RbAcSeTe in R3m / BEEF-vdW / unit cell volume (hexagonal axes, 12 atoms) 495.0 Å³
Na2WF6 in Immm / r2SCAN-L / unit cell volume 214.0 Å³ / number of formula units Z 2
Mg$_2$FeH$_6$ in Fm$\bar{3}$m / r²SCAN / unit cell volume 255.2 Å³ / number of atoms in the cell 36 / volume per atom 7.090 Å³
ThPBr in Pmmn / r2SCAN+D4 / unit cell volume 192.6 Å³ / number of formula units Z 2